Calculated properties

In₄NAs₃ in Amm2 | r2SCAN+D3(BJ) | unit-cell volume (Z = 2): 391.7 Å³
Pb₄SnGe₅ in R3m | hybrid DFT (HSE06) | conventional cell volume (hexagonal axes): 934.6 Å³ | number of atoms in the cell: 30 | volume per atom: 31.15 Å³
VSc₅N₆ in P-3m1 | DFT (PBE) | unit cell volume (Z = 1): 131.4 Å³
Pd₅Ca in P6/mmm | DFT (PBEsol) | conventional cell volume: 104.8 Å³ | number of atoms in the cell: 6
Ga₄GeSb₂Te in I-42m | DFT (r2SCAN) | unit-cell volume (16 atoms): 442.9 Å³ | volume per atom: 27.68 Å³
LuGaO₃ in Cmcm | DFT (PBEsol) | volume of the unit cell: 208.7 Å³ | number of atoms in the cell: 20
SiSn in P6₃mc | LAK | conventional cell volume: 113.5 Å³ | number of formula units Z: 2
VTi₂Ta₂N₅ in P-6m2 | DFT (PBEsol) | cell volume V: 97.75 Å³ | number of atoms in the cell: 10
PbTm₃B in Pm-3m | DFT (PBEsol) | conventional cell volume (Z = 1): 121.1 Å³
In₄Pt₂LaSr in Amm2 | DFT (r2SCAN) | cell volume V (Z = 2): 386.2 Å³
NiTc in P4/mmm | DFT (r2SCAN) | unit cell volume: 24.68 Å³ | number of formula units Z: 1
Cu₇Co in P2₁/m | MACE-MPA-0 (machine-learned potential) | unit cell volume: 190.2 Å³ | number of atoms in the cell: 16
laitakarite (Bi4Se3) in R-3m | r2SCAN+rVV10 | volume of the conventional unit cell (hexagonal axes): 643.6 Å³ | number of atoms in the cell: 21
In₂AgNaO₄ in P6₃/mmc | DFT (r2SCAN) | unit cell volume: 216.6 Å³ | number of atoms in the cell: 16 | volume per atom: 13.54 Å³
HoTa7O19 in P-6c2 | DFT (r2SCAN) | unit cell volume: 663.1 Å³ | number of atoms in the cell: 54 | volume per atom: 12.28 Å³
Hf3ZrS8 in R-3m | HSE06+D3 | cell volume (hexagonal axes): 840.4 Å³ | number of formula units Z: 3
LiKF₂ in Pnma | DFT (r2SCAN) | volume of the unit cell: 225.6 Å³ | number of formula units Z: 4
Sn₄NaCs₃ in C2/c | DFT (PBE) | unit cell volume: 1709 Å³ | number of formula units Z: 4 | volume per atom: 53.41 Å³
Na₄KCs₃Se₂Te₂ in I4mm | PET-OMat-S (machine-learned potential) | volume of the unit cell (24 atoms): 887.8 Å³
Cs2Zn3N2O in P6/mmm | MACE-MPA-0+D3(BJ) (machine-learned potential) | unit cell volume: 226.8 Å³ | number of atoms in the cell: 8
CuNaC₂ in P4/mmm | B3PW91 | cell volume (4 atoms): 72.29 Å³
Y3PbC in Pm-3m | WC | cell volume (5 atoms): 114.5 Å³
AlNaK₂As₂ in Ibam | r2SCAN+rVV10 | cell volume V (24 atoms): 638.4 Å³
C36 ZrFe2 in P63/mmc | DFT (r2SCAN) | unit-cell volume: 359.5 Å³ | number of formula units Z: 8 | volume per atom: 14.98 Å³
Li₇KO₄ in P-43m | DFT (r2SCAN) | volume of the unit cell (12 atoms): 119.0 Å³
NiPd₂Sc₃ in P4/mmm | mBEEF | volume of the conventional unit cell: 103.4 Å³ | number of formula units Z: 1
Sn₃GeS₅Se₃ in P1 | DFT (PBEsol) | volume of the conventional unit cell (12 atoms): 280.6 Å³ | volume per atom: 23.38 Å³
cubic perovskite cesium cadmium chloride | PBE+D3 | conventional cell volume (5 atoms): 149.1 Å³ | volume per atom: 29.82 Å³
rhombohedral bismuth telluride in R-3m | r2SCAN+D4 | unit-cell volume (hexagonal axes, 15 atoms): 531.6 Å³
Nb3WMo2 in Cmmm | MACE-MPA-0 (machine-learned potential) | unit cell volume: 202.5 Å³ | number of atoms in the cell: 12 | volume per atom: 16.88 Å³
silver arsenide (Ag₃As) in Pmm2 | DFT-LDA | cell volume V (Z = 1): 67.02 Å³
InKO₂ in R3m | DFT (r2SCAN) | conventional cell volume (hexagonal axes, 12 atoms): 175.7 Å³ | volume per atom: 14.64 Å³